First-principles data

Within r2SCAN+rVV10, monoclinic WTeBr4 [Cc, No. 9] is found to have a unit cell volume (24 atoms) of 757.9 Å³.
Within GGA-PBEsol, trigonal MgZnO2 [P3m1, No. 156] is found to have a unit cell volume of 47.43 Å³ and a number of formula units Z of 1.
Within r²SCAN, orthorhombic NpFeSi2 [Cmcm, No. 63] is found to have a unit cell volume (16 atoms) of 269.9 Å³ and a volume per atom of 16.87 Å³.
monoclinic Sr2HfSbO6 [P21/c, No. 14] was studied in GGA-PBEsol, where its unit cell volume equals 275.8 Å³, its number of atoms in the cell equals 20 and its volume per atom equals 13.79 Å³.
monoclinic ordered Ga0.5In1.5NSb [Pm, No. 6] was studied in GGA-PBEsol, where its unit cell volume equals 166.1 Å³ and its number of atoms in the cell equals 8.
hexagonal Zr4SbC2As [P-6m2, No. 187] was studied in GGA-PBEsol, where its unit cell volume equals 133.8 Å³ and its number of atoms in the cell equals 8.
Within LDA, tetragonal GeScSbS4 [I-4m2, No. 119] is found to have a unit cell volume (14 atoms) of 291.4 Å³.
cubic NaLaRuH6 [F-43m, No. 216] was studied in GGA-PBEsol, where its unit cell volume equals 375.9 Å³ and its number of formula units Z equals 4.
Within r²SCAN, orthorhombic ordered Mg0.25Cd0.75O [Pmmm, No. 47] is found to have a unit cell volume (8 atoms) of 98.74 Å³.
Within r²SCAN, monoclinic Ti8Ir2Ga [C2/m, No. 12] is found to have a unit cell volume of 348.2 Å³, a number of atoms in the cell of 22 and a volume per atom of 15.83 Å³.
hexagonal AgSn3 [P-6m2, No. 187] was studied in PET-OMat-S (machine-learned potential), where its unit cell volume equals 101.3 Å³ and its number of atoms in the cell equals 4.
trigonal Lu4Hf3S12 [P-3, No. 147] was studied in r2SCAN+D4, where its unit cell volume (Z = 1) equals 444.6 Å³.
Within MACE-MPA-0+D3(BJ) (machine-learned potential), perovskite YGaO3 [Pnma, No. 62] is found to have a unit cell volume (20 atoms) of 223.4 Å³ and a volume per atom of 11.17 Å³.
hexagonal ZrBeGa [P63/mmc, No. 194] was studied in r²SCAN, where its unit cell volume equals 91.80 Å³ and its number of formula units Z equals 2.
Within r²SCAN, monoclinic BaHf2O5 [C2/m, No. 12] is found to have a unit cell volume (Z = 6) of 716.2 Å³ and a volume per atom of 14.92 Å³.
Within GGA-PBEsol, IrRhGe4 [P4/mmm] is found to have a unit cell volume (6 atoms) of 102.1 Å³.
tetragonal ScAgBi2 [P4/mmm, No. 123] was studied in r²SCAN, where its unit cell volume (4 atoms) equals 97.84 Å³ and its volume per atom equals 24.46 Å³.
Within r²SCAN, TaRhSb [Pnma] is found to have a unit cell volume of 209.8 Å³ and a number of formula units Z of 4.
Within r2SCAN+rVV10, LuAuPb [F-43m] is found to have a unit cell volume of 297.1 Å³, a number of atoms in the cell of 12 and a volume per atom of 24.76 Å³.
trigonal EuCd2P2 [P-3m1, No. 164] was studied in revPBE, where its unit cell volume equals 120.2 Å³ and its number of atoms in the cell equals 5.
Within r²SCAN, YScAu [P-62m] is found to have a unit cell volume (9 atoms) of 214.8 Å³.
triclinic Ag8C31N24S [P1, No. 1] was studied in r2SCAN+D4, where its unit cell volume (64 atoms) equals 970.2 Å³ and its volume per atom equals 15.16 Å³.
hexagonal germanium dioxide was studied in GGA-PBE, where its unit cell volume equals 130.0 Å³ and its number of formula units Z equals 3.
Ba3Lu4O9 [R3] was studied in r²SCAN, where its unit cell volume (hexagonal axes, Z = 3) equals 775.2 Å³.
Within r²SCAN, orthorhombic BaCu2Zn5 [Immm, No. 71] is found to have a unit cell volume of 295.0 Å³ and a number of atoms in the cell of 16.
Within r2SCAN+rVV10, TaMoS4 [R3m] is found to have a unit cell volume (hexagonal axes) of 337.0 Å³, a number of formula units Z of 3 and a volume per atom of 18.72 Å³.
tetragonal Ti4WRu3 [P4/mmm, No. 123] was studied in GGA-PBEsol, where its unit cell volume equals 115.9 Å³ and its number of atoms in the cell equals 8.
Within GGA-PBE, Pd7Ni6Hg6Al7 [R-3] is found to have a unit cell volume (hexagonal axes, Z = 3) of 1201 Å³.
Within MACE-MPA-0 (machine-learned potential), rhombohedral MgZnTe2 [R3m, No. 160] is found to have a unit cell volume (hexagonal axes) of 386.7 Å³ and a number of formula units Z of 3.
cubic Mg3HgTe4 [P-43m, No. 215] was studied in WC, where its unit cell volume equals 273.1 Å³ and its number of formula units Z equals 1.
Within GFN1-xTB (tight binding), Nb2MoReSe8 [P3m1] (remark: doubtful: it relaxed to a cell whose proportions differ from the given one's by over 8%) is found to have a unit cell volume of 222.1 Å³ and a number of atoms in the cell of 12.
monoclinic La4SbAs2Te [P2/m, No. 10] was studied in GGA-PBEsol, where its unit cell volume (Z = 1) equals 245.7 Å³.